DFT results

According to DFT (r2SCAN), Ba3SnGe2O8 in P-3m1, trigonal has a mean Bader charge (Ba) of 1.61 e, a mean Bader charge (Sn) of 1.51 e, a mean Bader charge (Ge) of 2.36 e and a mean Bader charge (O) of -1.38 e.
At the r2SCAN+rVV10 level, RbNpI2Br6 in P-1, triclinic shows a mean Bader charge (Rb) of 0.87 e, a mean Bader charge (Np) of 2.14 e, a mean Bader charge (I) of -0.03 e and a mean Bader charge (Br) of -0.49 e.
According to DFT (r2SCAN), PdAs2 (palladium arsenide) in C2/c, monoclinic has a mean Bader charge (Pd) of -0.08 e and a mean Bader charge (As) of 0.04 e.
According to DFT (r2SCAN), ZrTa8Nb2 intermetallic in C2/m, monoclinic has a mean Bader charge (Zr) of 0.93 e, a mean Bader charge (Ta) of -0.15 e and a mean Bader charge (Nb) of 0.13 e.
According to DFT (r2SCAN), CaMg3In2 in C2/m has a mean Bader charge (Ca) of 1.35 e, a mean Bader charge (Mg) of 1.17 e and a mean Bader charge (In) of -2.42 e.
At the DFT (r2SCAN) level, Ru3Ir5 intermetallic in Cmmm, orthorhombic shows a mean Bader charge (Ru) of 0.29 e and a mean Bader charge (Ir) of -0.18 e.
At the DFT (r2SCAN) level, MnCu14Al intermetallic in Amm2, orthorhombic shows a mean Bader charge (Mn) of 0.42 e, a mean Bader charge (Cu) of -0.13 e and a mean Bader charge (Al) of 1.45 e.
According to DFT (r2SCAN), Ti8Sn2Sb (titanium tin antimonide) in C2/m, monoclinic has a mean Bader charge (Ti) of 0.56 e, a mean Bader charge (Sn) of -1.47 e and a mean Bader charge (Sb) of -1.52 e.
At the DFT (r2SCAN) level, Mg2Au in Pnma shows a mean Bader charge (Mg) of 1.53 e and a mean Bader charge (Au) of -3.05 e.
According to DFT (r2SCAN), NbMn3Pd12 in P4/mmm has a mean Bader charge (Nb) of 1.55 e, a mean Bader charge (Mn) of 0.95 e and a mean Bader charge (Pd) of -0.37 e.
At the r2SCAN+rVV10 level, Ca5Sn2Sb6 in Pbam shows a mean Bader charge (Ca) of 1.41 e, a mean Bader charge (Sn) of 0.15 e and a mean Bader charge (Sb) of -1.23 e.
According to DFT (r2SCAN), Ti2NbPt3 intermetallic in Imma, orthorhombic has a mean Bader charge (Ti) of 1.42 e, a mean Bader charge (Nb) of 1.05 e and a mean Bader charge (Pt) of -1.29 e.
At the DFT (r2SCAN) level, UIrSi (uranium iridium silicide) in Pnma, orthorhombic shows a mean Bader charge (U) of 1.58 e, a mean Bader charge (Ir) of -1.62 e and a mean Bader charge (Si) of 0.05 e.
According to r2SCAN+rVV10, SnAtBr in Pnma, orthorhombic has a mean Bader charge (Sn) of 1.01 e, a mean Bader charge (At) of -0.39 e and a mean Bader charge (Br) of -0.62 e.
According to r2SCAN+U, NaMgMnCl6 (sodium magnesium manganese chloride) in C2/c, monoclinic has a mean Bader charge (Na) of 0.90 e, a mean Bader charge (Mg) of 1.74 e, a mean Bader charge (Mn) of 1.62 e and a mean Bader charge (Cl) of -0.71 e.
According to DFT (r2SCAN), CaFe6Al6 intermetallic in Immm, orthorhombic has a mean Bader charge (Ca) of 1.27 e, a mean Bader charge (Fe) of -1.13 e and a mean Bader charge (Al) of 0.92 e.
According to DFT (r2SCAN), ordered SrPtGa0.5Al0.5 in Ibam, orthorhombic has a mean Bader charge (Sr) of 1.33 e, a mean Bader charge (Pt) of -2.41 e, a mean Bader charge (Ga) of 0.38 e and a mean Bader charge (Al) of 1.78 e.
According to DFT (r2SCAN), YPd3Zn9 in C2/m has a mean Bader charge (Y) of 1.73 e, a mean Bader charge (Pd) of -0.78 e and a mean Bader charge (Zn) of 0.07 e.
At the DFT (r2SCAN) level, LaIrSb (lanthanum iridium antimonide) in Pnma, orthorhombic shows a mean Bader charge (La) of 1.51 e, a mean Bader charge (Ir) of -1.37 e and a mean Bader charge (Sb) of -0.14 e.
According to DFT (r2SCAN), Y4ZrZn5 in P4/mmm has a mean Bader charge (Y) of 1.48 e, a mean Bader charge (Zr) of 1.04 e and a mean Bader charge (Zn) of -1.39 e.
At the DFT (r2SCAN) level, Sc4O4S3 in Amm2 shows a mean Bader charge (Sc) of 2.04 e, a mean Bader charge (O) of -1.35 e and a mean Bader charge (S) of -0.92 e.
At the r2SCAN+rVV10 level, PtBr (platinum bromide) in R-3m, rhombohedral shows a mean Bader charge (Pt) of 0.22 e and a mean Bader charge (Br) of -0.22 e.
According to r2SCAN+rVV10, RbNa2AcI6 (rubidium sodium actinium iodide) in R3, rhombohedral has a mean Bader charge (Rb) of 0.84 e, a mean Bader charge (Na) of 0.87 e, a mean Bader charge (Ac) of 2.07 e and a mean Bader charge (I) of -0.77 e.
According to DFT (r2SCAN), La4Ga2Sn5 in P2/m has a mean Bader charge (La) of 1.40 e, a mean Bader charge (Ga) of -0.78 e and a mean Bader charge (Sn) of -0.81 e.